First-principles data

Crystal	Symmetry	Case	Functional	Remark	Result
CaMg₃₀O₃₂V	P4/mmm	T/K = 300	r2SCAN+U	-	median mean free path of heat-carrying phonons 170 nm; median velocity of the phonons responsible for heat conduction 6.1 km s⁻¹; median τ of heat-carrying phonons 29 ps
1L PtTe₂ contacted by Re(0001)	-	-	r2SCAN+rVV10	-	work per unit area to rigidly separate the interface 1.713 J/m²; interfacial separation d_int 2.55 Å; work function Φ of the contact 5.121 eV; sheet-induced vacuum level shift -0.486 eV
AlIr₄Sc₃	Pmmm	-	DFT-r2SCAN	-	formation enthalpy -1.08 eV per atom
CsH₂NO₃S	Pnma	-	r2SCAN shifted to the HSE06 gap	-	optical absorption edge at 1 μm⁻¹ (direct transitions only) 8.23 eV; computed absorption onset relative to the band gap 1.18 eV; optical absorption edge at 10 μm⁻¹ (direct transitions only) 8.71 eV; direct-transition absorption coefficient α(589 nm) 0.00 per μm; maximum theoretical PV efficiency for a 0.5-micrometer-thick absorber (direct absorption only) 0.0 %
GaLa₃O₆	Cmc2₁	Ga-site Mg (Mg_Ga)	r2SCAN with HSE06 band edges	-	number of unpaired electrons (q = 0) 1; number of unpaired electrons (q = -1) 0.00
NdPtGe2	Immm	-	DFT-r2SCAN	4f levels left out	computed energy gap 0.00 eV
CaGa₂Ge₂	P-3m1	-	DFT-r2SCAN	-	computed energy gap 0.00 eV
CaFeIrSi2	I-4m2	-	DFT-r2SCAN	-	electric field gradient (EFG) Vzz at silicon nuclei 1.89 ×10²¹ V/m²; asymmetry parameter η of the Si EFG tensor 0.31